First-principles data

compound; space group; case; experiment; method; remark; result
Rb6Au4BrCl; I4/mmm; -; -; DFT-PBEsol; -; compression modulus 17 GPa
Y2CoF8; C2/m; (11-1) surface, ending in F over YF, F and F; -; r2SCAN+U; -; theoretical forbidden gap width at the crystal surface 3.65 eV
AlAsO4; Cmcm; -; AlAsO4 (trigonal, P3121): refractive index = 1.596 (at 589.6 nm); HSE06+BSE; -; "ground-state direct-exciton binding energy 0.788 eV; refractive index at λ = 589 nm from the Bethe–Salpeter equation 1.818"
BiGaO3; Pnma; -; -; DFT-r2SCAN; -; "density ρ 9.30 g/cm3; signed distance to the hull of all other phases (positive above) 74 meV atom⁻¹; cohesive energy of the solid 4.36 eV per atom"
RbNaSc2Cl8; R-3; -; -; r2SCAN+rVV10; -; E_form -2.33 eV per atom
P63/mmc C(0001) on I41/amd HfSiO4(100); -; -; -; r2SCAN+rVV10; this method failed a lab check: work of separation; work of separation 0.33 J m⁻²
Mg14VZn; P-6m2; -; -; DFT-r2SCAN; -; "3d orbital population per V atom (occupied states) 4.2; normalized first moment of the occupied V 3d projected density of states about EF -1.05 eV; 3d orbital population per Zn atom (occupied states) 10; normalized first moment of the occupied Zn 3d projected density of states about EF -7.36 eV"
Sr3CaMn3TiO12; Pma2; -; -; r2SCAN+U; -; CBM effective mass 0.45 m_e
Sr2CaIn2As4; C2/m; -; -; DFT-r2SCAN; -; "a-axis lattice constant 16.20 Å; cell length b 4.241 Å; lattice constant c 7.559 Å; density ρ 5.007 g/cm3; average nearest-neighbor distance 2.803 Å; β (conventional cell) 108.0 degrees"
Sr2Ni4InSn3; P-4m2; -; -; DFT-r2SCAN; -; "intraband plasma frequency 4.22 eV; r.m.s. Fermi speed 4.73 ×10⁵ m/s; resistivity–mean free path product (ρλ) 13.5 ×10⁻¹⁶ Ω m²; ωp,min 3.38 eV; Drude plasma energy (maximum over directions) 4.59 eV; figure of merit ρλ along the optimal transport axis 11.1 ×10⁻¹⁶ Ω m²"
NbMo6; R-3; (10-10) face, 6.8 Å thin film; -; r2SCAN+SOC; doubtful: it includes the strain energy of another functional's geometry; surface energy γ 3.21 J m⁻²
Sc3PtGe3; C2/m; -; -; DFT-r2SCAN; -; "ratio of absorption cross-section to particle volume for a small sphere suspended in water at wavelengths of 400 to 700 nm 13 μm²/μm³; ratio of absorption cross-section to particle volume for a small sphere suspended in water at wavelengths of 700 to 1350 nm 6.7 μm²/μm³"
RbCrSnSe4; Pm; -; -; r2SCAN+rVV10; -; "dE_g/dP -24.4 meV/GPa; theoretical bandgap volume deformation potential αV 0.74 eV; theoretical dE_g^dir/d ln V -0.63 eV; d ln M/d ln V 0.25; modulus of hydrostatic compression 30.3 GPa"
Bi2InTe2Se2Cl; Cm; -; -; SCAN0; -; theoretical electronic band gap 1.64 eV
C18H14O2S2; P-1; 4 GPa; -; MGGAC; -; CBM effective mass 0.81 m_e
olivine LiMnAsO4; -; -; -; r2SCAN+U; -; CBM effective mass 0.48 m_e